Computed values

r2SCAN+U predicts that Nd2Co(SO4)2(TeO3)2 [P-1, #2] has a mean spins with what they induce (Co) of 3 μB. r²SCAN gives FrRhF6 [R-3, #148] a mean spins with what they induce (Rh) of 2 μB. r²SCAN predicts that LiRuF6 [R-3, #148] has a mean spins with what they induce (Ru) of 3 μB. r2SCAN+U predicts that Sr2CrO3Cl [P4/nmm, #129] has a mean spins with what they induce (Cr) of 3 μB. r²SCAN gives Mo2CrSi [Ama2, #40] a mean spins with what they induce (Cr) of 0.87 μB. r²SCAN predicts that PtRuO4 [P2_1/c, #14] has a mean spins with what they induce (Ru) of 1.63 μB. r2SCAN+rVV10 predicts that CrBrF6 [P21] has a mean spins with what they induce (Cr) of 3 μB. r²SCAN gives K3Na2RhF9 [C2/m] a mean spins with what they induce (Rh) of 1 μB. r²SCAN predicts that Ag3CrCl7 [Cm, #8] has a mean spins with what they induce (Cr) of 2.64 μB. r²SCAN gives BaMn2Ti2O7 [Imm2, #44] a mean spins with what they induce (Mn) of 4.93 μB. r2SCAN+U predicts that NiMnF6 [R-3] has a mean spins with what they induce (Ni) of 2 μB and a mean spins with what they induce (Mn) of 3 μB. r²SCAN predicts that K3AgCu2Br8 [P-3m1] has a mean spins with what they induce (Cu) of 0.57 μB. r2SCAN+U predicts that MgMnTeO6 [P-31c, #163] has a mean spins with what they induce (Mn) of 3 μB. r²SCAN gives TiVRhAl [F-43m, #216] a mean spins with what they induce (V) of 2.99 μB. r2SCAN+U gives FePtSbO6 [P-31c, #163] a mean spins with what they induce (Fe) of 5 μB. r²SCAN predicts that Y2ScPd [P4/mmm, #123] has a mean spins with what they induce (Sc) of 1.89 μB. r²SCAN predicts that LiMnIrH6 [F-43m, #216] has a mean spins with what they induce (Mn) of 4.94 μB. r2SCAN+U gives Bi2MgMnO6 [P2_1/c, #14] a mean spins with what they induce (Mn) of 3 μB. r2SCAN+U+rVV10 gives Cs2MoBr5Cl [Fmm2, #42] a mean spins with what they induce (Mo) of 2 μB. r2SCAN+U predicts that CrP4O12 [C2/c, #15] has a mean spins with what they induce (Cr) of 2 μB. r²SCAN predicts that SrCaCoN2 [C2/m, #12] has a mean spins with what they induce (Co) of 2.06 μB. r²SCAN predicts that SrAgPdF6 [P-31c, #163] has a mean spins with what they induce (Pd) of 0.99 μB. r²SCAN predicts that K3Li2NbF9 [P-3m1, #164] has a mean spins with what they induce (Nb) of 1 μB. r2SCAN+U predicts that MnGeO4 [Cmmm, #65] has a mean spins with what they induce (Mn) of 3 μB. r2SCAN+U gives K2CrH2F8 [P2_1/c, #14] a mean spins with what they induce (Cr) of 2 μB. r2SCAN+U predicts that La2CuPtO6 [P21/c] has a mean spins with what they induce (Cu) of 1 μB. r2SCAN+U+rVV10 predicts that Tl2NiMn2O6 [R-3, #148] has a mean spins with what they induce (Ni) of 2 μB and a mean spins with what they induce (Mn) of 3 μB. r2SCAN+U gives Gd2W2O7 [I41/a] a mean spins with what they induce (Gd) of 7 μB and a mean spins with what they induce (W) of 2 μB. r²SCAN predicts that Pd2VO6 [P4_2/mnm, #136] has a mean spins with what they induce (V) of 1 μB. r2SCAN+rVV10 predicts that 1T-Gd2CCl2 [P-3m1] has a mean spins with what they induce (Gd) of 7 μB. r2SCAN+U predicts that Ba2TiVO6 [I4/mmm, #139] has a mean spins with what they induce (V) of 1 μB. r²SCAN predicts that SrFeAgP [P4/nmm, #129] has a mean spins with what they induce (Fe) of 2.5 μB.